{"formula": "C22H34MnN6O12", "sg": "P-1", "xc": "r2SCAN+rVV10", "hole density-of-states effective mass [m_0]": 7.9, "effective density of states in the valence band at 300 K [per cm³]": 5.6e+20, "energy separation to the next valence band of the same spin [eV]": 0.34, "separation of the valence-band edges of the two spin channels [eV]": 1.72}
{"formula": "C6H12CaO12S2", "sg": "P-1", "xc": "r2SCAN+rVV10", "hole density-of-states effective mass [m_0]": 10, "effective density of states in the valence band at 300 K [per cm³]": 8e+20, "splitting of the top two valence bands [eV]": 0.04}
{"formula": "lanthanum bismuth oxide LaBi5O9", "sg": "No. 8", "xc": "r²SCAN", "hole density-of-states effective mass [m_0]": 9.6, "effective density of states in the valence band at 300 K [per cm³]": 7.4e+20, "splitting of the top two valence bands [eV]": 0.20}
{"formula": "AtCaHO", "sg": "No. 12", "xc": "r²SCAN", "hole density-of-states effective mass [m_0]": 1.6, "effective density of states in the valence band at 300 K [per cm³]": 5.3e+19, "splitting of the top two valence bands [eV]": 0.31}